When BaAlSi (space group P-6m2) is calculated with DFT-r2SCAN, the net moment is 0.00 μB/formula unit. When FeRh2O6 (space group P4_2/mnm, no. 136) is calculated with r²SCAN+U, the net moment is 0.00 μB/formula unit. When Cs8PdSn7I8O48 (space group P312, no. 149) is calculated with r²SCANh, the net moment is 0.00 μB/formula unit. When NbRu2Be (space group Fm-3m, no. 225) is calculated with DFT-PBE, the net moment is 0.00 μB/formula unit. When V3Co6ZnGa2 (space group Immm, no. 71) is calculated with DFT-PBEsol (remark: another spin order may be lower), the net moment is 5.00 μB/formula unit. When HfMnCo2B (space group P4/mbm) is calculated with DFT-r2SCAN, the net moment is 0.00 μB/formula unit. We ran HSE12s on Co4GaAlSn2 (space group Pmmm) (remark: another spin order may be lower) and found that its net moment is 7.75 μB/formula unit. When Ba3LaO4 (space group C2/m, no. 12) is calculated with DFT-r2SCAN, the net moment is 0.00 μB/formula unit.